Calculated properties

In3AsSe3 (Cm)
functional: r²SCAN+rVV10
total magnetic moment: 0.00 μB per formula unit

Hf6 N5 (C2/m)
functional: r2SCAN
total magnetic moment: 0.00 μB per formula unit

CaMn6SiO12 (I41/acd)
functional: r²SCAN+U
total magnetic moment: 24.0 μB per formula unit

Ba1 Hg2 Sn2 (I4/mmm)
functional: r2SCAN
total magnetic moment: 0.00 μB per formula unit

Co1 Mg1 Mn1 Pt1 (P42/mmc)
functional: HSE12
remark: another spin order may be lower
total magnetic moment: 5.72 μB per formula unit

Nb1 Sn2 Ti1 (P2/m)
functional: r2SCAN
remark: the magnetic order is undecided
total magnetic moment: 0.00 μB per formula unit

Se3 Sn2 Sr1 (P-3m1)
functional: r²SCAN+rVV10
total magnetic moment: 0.00 μB per formula unit

Cu2 Fe1 Ni1 (P4mm)
functional: optPBE-vdW
total magnetic moment: 3.00 μB per formula unit

In1 Na2 Rh1 S4 (R-3m)
functional: r²SCANh
total magnetic moment: 0.00 μB per formula unit

Sr2CaBi2Cu2O8 (I4/mmm)
functional: r²SCAN+rVV10
total magnetic moment: 0.00 μB per formula unit

Eu2 F2 P1 (P-3m1)
functional: r2SCAN
remark: the magnetic order is undecided
total magnetic moment: 13.0 μB per formula unit

Ca1 H5 Ni1 Y1 (P21/m)
functional: r2SCAN
total magnetic moment: 0.00 μB per formula unit

Co2 In5 Ti2 Zr2 (P2/m)
functional: r2SCAN
total magnetic moment: 0.00 μB per formula unit

NiBe2Si (I4/mmm)
functional: r2SCAN
total magnetic moment: 0.00 μB per formula unit

Al4 O8 Sn1 (P-1)
functional: r2SCAN
total magnetic moment: 0.00 μB per formula unit

strontium iron niobate (Fm-3m)
functional: LAK
remark: other calculations of this phase find no net moment
total magnetic moment: 5.0 μB per formula unit

Ca1 Cu1 Ga4 (Cmcm)
functional: revTPSS
total magnetic moment: 0.00 μB per formula unit

CaGa2GeN4 (I-42m)
functional: r2SCAN
total magnetic moment: 0.00 μB per formula unit

Ge1 O6 Ti2 (Pnnm)
functional: r2SCAN
total magnetic moment: 0.00 μB per formula unit

Cs3Eu2F9 (P-3m1)
functional: r²SCAN+rVV10
remark: the magnetic order is undecided
total magnetic moment: 12.00 μB per formula unit

Cl1 Mo1 Nb1 O5 (Pm)
functional: r²SCAN+rVV10
total magnetic moment: 0.00 μB per formula unit

Pt1 S1 Si1 (Pca21)
functional: r2SCAN
total magnetic moment: 0.00 μB per formula unit

B7 C9 La4 (Imm2)
functional: PBE
total magnetic moment: 0.00 μB per formula unit

Ba1 Ca1 O6 Ru2 (P4/mmm)
functional: PBE
remark: doubtful; another spin order may be lower
total magnetic moment: 3.75 μB per formula unit